DFT results

K1 Ni1 Pu2 S4 (space group Cmcm) | DFT (r2SCAN) | magnetic moment per formula unit 9.00 μB
Mo1 O9 Ti1 W1 (space group P4mm) | DFT (r2SCAN) (remark: doubtful: two programs disagree under PBEsol; another spin order may be lower) | total magnetization per formula unit 1.99 μB
B1 Ir2 (space group P2$_{1}$/m) | DFT (r2SCAN) | total magnetic moment 0.00 μB per formula unit
Co1 Ir1 (space group R-3m) | rSCAN | total spin moment 0.00 μB per formula unit
LaSc2AcO6 (space group Pmc21) | DFT-PBE | net magnetic moment 0.00 μB per formula unit
Ir1 Mo1 O48 Sr6 Ti5 V11 (space group P1) | DFT (r2SCAN) | net magnetic moment 0.00 μB/formula unit
Cl6 K1 Os1 (space group F-43m) | r2SCAN+rVV10 | net moment per formula unit 0.00 μB
Ge2 Sr1 (space group P-3m1) | r2SCAN+rVV10 | magnetic moment 0.00 μB/formula unit
Co2 Mg1 Si2 Sr1 (space group P-3m1) | hybrid DFT (HSE06) (remark: another spin order may be lower) | total magnetization per formula unit 3.69 μB
Cl6 Kr1 Ta1 Tl1 (space group F-43m) | r2SCAN+rVV10 | total magnetic moment 0.00 μB per formula unit
Fe3RhN (space group Pm-3m) | DFT (r2SCAN) | M$_{tot}$ 9.58 μB per formula unit
Cr1 K3 S3 (space group C2/m) | r2SCAN+rVV10 | total magnetic moment 0.00 μB/formula unit